At the r2SCAN+rVV10 level, LiBiTe2 (space group Fdd2) shows a cell volume of 958.4 Å³, a number of formula units Z of 8 and a volume per atom of 29.95 Å³.
According to HSE06, Pb2ZrO4 (space group Ccce) has a cell volume (Z = 4) of 495.0 Å³ and a volume per atom of 17.68 Å³.
According to LDA, SrMg5N2Sb2 (space group I4/mmm) has a cell volume of 350.5 Å³ and a number of atoms in the cell of 20.
At the r2SCAN+rVV10 level, Rb2MgI2Cl2 (space group I4/mmm) shows a cell volume of 461.6 Å³ and a number of formula units Z of 2.
At the r2SCAN level, Sr3Ga2 (space group P4/mbm) shows a cell volume (Z = 2) of 346.3 Å³.
At the r2SCAN+U level, Ca3Fe2O5 (space group Imm2) shows a cell volume of 256.2 Å³ and a number of atoms in the cell of 20.
According to PET-MAD-S 1.6 (machine-learned potential), 2H-ScCuO2 (space group P63/mmc) has a cell volume (Z = 2) of 101.6 Å³.
At the AM05 level, Al8NP7 (space group P-4m2) shows a cell volume of 304.9 Å³, a number of atoms in the cell of 16 and a volume per atom of 19.06 Å³.
At the r2SCAN level, Sr2RuIr3 (space group R-3m) shows a cell volume (hexagonal axes, Z = 3) of 344.5 Å³.
According to PBEsol, ST12 Ge has a cell volume (12 atoms) of 246.2 Å³.
According to PBE, HgTe (space group P3_221) has a cell volume of 204.4 Å³ and a number of formula units Z of 3.
At the MACE-MPA-0 (machine-learned potential) level, MgZnO2 (space group P3m1) shows a cell volume (12 atoms) of 147.2 Å³ and a volume per atom of 12.27 Å³.
At the r2SCAN+rVV10 level, C3H20N4Te10 (space group Fmm2) shows a cell volume (148 atoms) of 2738 Å³.
According to r2SCAN, Pr2MgIr2 (space group Immm) has a cell volume (10 atoms) of 227.9 Å³.
According to r2SCAN, CsK2As7 (space group Cc) has a cell volume (Z = 4) of 1371 Å³.
According to MEAM (force field), Ni3Al4 (space group C2/m) (remark: doubtful: it relaxed to a cell whose proportions differ from the given one's by over 8%) has a cell volume of 195.3 Å³ and a number of atoms in the cell of 14.
At the rSCAN level, CuAu-ordered GaAlAs2 (space group P-4m2) shows a cell volume (4 atoms) of 91.36 Å³.
According to SevenNet-0 (machine-learned potential), Mo4GaS8 (space group F-43m) has a cell volume (Z = 4) of 948.3 Å³ and a volume per atom of 18.24 Å³.
At the r2SCAN+U level, MnOs2O6 (space group P-31m) shows a cell volume of 101.4 Å³, a number of formula units Z of 1 and a volume per atom of 11.27 Å³.
According to WC, tetragonal rutile SnO2 has a cell volume of 75.51 Å³ and a number of formula units Z of 2.
At the PBEsol level, Zr5TiSn2 (space group I4/mmm) shows a cell volume (16 atoms) of 332.8 Å³.
According to rev-vdW-DF2, Ga3BP3Bi (space group Amm2) has a cell volume (16 atoms) of 329.0 Å³ and a volume per atom of 20.56 Å³.
According to SevenNet-0 (machine-learned potential), Ca2BiIO6 (space group R3) has a cell volume (hexagonal axes, 30 atoms) of 487.0 Å³ and a volume per atom of 16.23 Å³.
At the r2SCAN+D3(BJ) level, Bi2Se2IBr (space group Pm) shows a cell volume (6 atoms) of 204.1 Å³.
At the r2SCAN+rVV10 level, ZnTi2Te4 (space group C2/m) shows a cell volume (Z = 2) of 343.5 Å³.
According to MS2, K3Ag3Sb2 (space group R-3m) has a cell volume (hexagonal axes, Z = 3) of 737.0 Å³.
At the r2SCAN level, Cr5Al2C3 (space group R-3m) shows a cell volume (hexagonal axes) of 334.1 Å³ and a number of formula units Z of 3.
According to SevenNet-0 (machine-learned potential), HfTiSi2 (space group Pmc21) has a cell volume of 129.6 Å³, a number of formula units Z of 2 and a volume per atom of 16.20 Å³.
At the rVV10 level, C4H8N10O8 (space group P-1) shows a cell volume of 289.6 Å³, a number of formula units Z of 1 and a volume per atom of 9.652 Å³.
According to rigid-ion Morse (force field), BaSrTi2O6 (space group Pm) (remark: doubtful) has a cell volume of 124.5 Å³ and a number of atoms in the cell of 10.
According to BEEF-vdW, Ag4Zn2InGa (space group Cmmm) has a cell volume (16 atoms) of 296.8 Å³.
According to r2SCAN, Ca2GaSiC6 (space group P3m1) has a cell volume (10 atoms) of 139.9 Å³.